formula & symmetry & functional & result \\
\hline
Ga1 N6 Sc1 Y4 & C2/m & DFT (PBEsol) & unit cell volume 315.3 Å³; number of atoms in the cell 24; volume per atom 13.14 Å³ \\
ZrNbCN & P4/mmm & PET-OMAD-S (machine-learned potential) & unit cell volume (4 atoms) 45.98 Å³; volume per atom 11.49 Å³ \\
CsCl-type CsAu & Pm$\bar{3}$m & PBE+D3 & unit cell volume (Z = 1) 76.22 Å³ \\
Ca1 Si4 Y3 & Pmmn & r2SCAN meta-GGA & unit cell volume (Z = 2) 354.2 Å³; volume per atom 22.14 Å³ \\
Al1 Ir1 Ti1 W1 & F$\bar{4}$3m & optB88-vdW & unit cell volume (16 atoms) 239.6 Å³ \\
Cd1 Cu2 Se8 Si3 & C2 & r2SCAN meta-GGA & unit cell volume (Z = 2) 670.3 Å³; volume per atom 23.94 Å³ \\
Na13 Nb4 O17 & P$\bar{1}$ & r2SCAN meta-GGA & unit cell volume 410.4 Å³; number of formula units Z 1 \\
Cd1 O7 Pb1 Ru2 & Imma & r2SCAN meta-GGA & unit cell volume (Z = 4) 533.7 Å³ \\
Ag1 Ca1 Ga1 & Pnma & r2SCAN meta-GGA & unit cell volume (12 atoms) 262.4 Å³; volume per atom 21.87 Å³ \\
Ge2 Sn1 Te3 & Cm & DFT (PBEsol) & unit cell volume (12 atoms) 345.6 Å³; volume per atom 28.80 Å³ \\
BaVO3 & Pm-3m & MACE-MPA-0 (machine-learned potential) & unit cell volume (5 atoms) 64.39 Å³ \\
Na1 O1 & P4$_{2}$/mmc & DFT (PBE) & unit cell volume (4 atoms) 66.31 Å³ \\
S6 Sn1 Sr2 Zr1 & P$\bar{3}$m1 & DFT (PBEsol) & unit cell volume (Z = 1) 238.4 Å³; volume per atom 23.84 Å³ \\
In1 Pd1 & Pm$\bar{3}$m & DFT (PBEsol) & unit cell volume 34.11 Å³; number of formula units Z 1 \\
MoW2N3 & I4/mmm & DFT (PBE) & unit cell volume (Z = 2) 124.9 Å³ \\
half-Heusler HfNiSn & F-43m & MS2 & unit cell volume 219.7 Å³; number of atoms in the cell 12 \\
Al2 N3 Sc1 & P6$_{3}$mc & DFT (PBE) & unit cell volume 142.8 Å³; number of atoms in the cell 12 \\
Bi1 C2 Sb3 Y8 & Amm2 & DFT (PBEsol) & unit cell volume (Z = 2) 701.9 Å³ \\
Cu2 Si3 Ti3 & Cmcm & DFT (PBE) & unit cell volume 455.4 Å³; number of formula units Z 4 \\
Co4 Ge3 In1 & R3 & MACE-MPA-0 (machine-learned potential) & unit cell volume (hexagonal axes, 24 atoms) 319.9 Å³; volume per atom 13.33 Å³ \\
Ge1 Pt2 Si1 & Pmc2$_{1}$ & MACE-MPA-0 (machine-learned potential) & unit cell volume (8 atoms) 127.7 Å³ \\
Al1 In2 N4 Sc1 & Cm & DFT (PBE) & unit cell volume 227.5 Å³; number of atoms in the cell 16 \\
chalcopyrite MgGeP$_{2}$ & - & PET-MAD-S 1.6 (machine-learned potential) & unit cell volume 354.9 Å³; number of formula units Z 4 \\
Hf2 O8 Si1 Ti1 & I$\bar{4}$m2 & DFT-LDA & unit cell volume (Z = 2) 266.4 Å³ \\
PuPd & Pnma & PET-OMat-S (machine-learned potential) & unit cell volume (8 atoms) 184.1 Å³; volume per atom 23.02 Å³ \\
S2 Se4 Sn2 Ti1 & C2/m & r2SCAN+D3(BJ) & unit cell volume 432.5 Å³; number of atoms in the cell 18 \\
alpha-quartz SiO2 & P3121 & BKS (force field) & unit cell volume 114.5 Å³; number of atoms in the cell 9 \\
Se1 Te3 Zn4 & I$\bar{4}$2m & Stillinger-Weber (force field) & unit cell volume 430.0 Å³; number of formula units Z 2; volume per atom 26.88 Å³ \\
Ca1 Mg30 O32 Sr1 & P4/mmm & r2SCAN meta-GGA & unit cell volume (64 atoms) 622.7 Å³ \\
N1 Pd1 Zr2 & P6$_{3}$/mmc & PET-MAD-S 1.6 (machine-learned potential) & unit cell volume 126.3 Å³; number of atoms in the cell 8; volume per atom 15.79 Å³ \\
Br2 Hg3 Se2 & C2/m & optB88-vdW & unit cell volume 1674 Å³; number of formula units Z 8 \\
B8 Dy1 Ni2 Pa1 & I4/mmm & r2SCAN meta-GGA & unit cell volume (Z = 4) 478.6 Å³ \\